First-principles data

Crystal	Symmetry	Functional	Result
Br6 Cs1 Rb1 Te1	F4̄3m	SCAN	unit cell volume 1296 Å³; number of atoms in the cell 36
aluminum gallium phosphide (AlGa₅P₆)	Cm	GFN1-xTB (tight binding)	cell volume (24 atoms) 535.4 Å³; volume per atom 22.31 Å³